Calculations on B8P4Br6 [P-1] with r2SCAN+rVV10 yield a hole effective mass mh* at 19° to the [011] axis of 0.58 m_0, a hole effective mass mh* at 19° to the [101] axis of 1.7 m_0 and a hole effective mass along [11−1] of 4.2 m_0.
With GGA-PBEsol, we obtain for a substitutional Al impurity at the Cd site in sphalerite-type CdSe (1 in 16) a lattice parameter a of 6.083 angstrom, an average distance from the dopant site to its 4 nearest neighbors of 2.443 angstrom and a relative change in volume per atom of -0.301 %.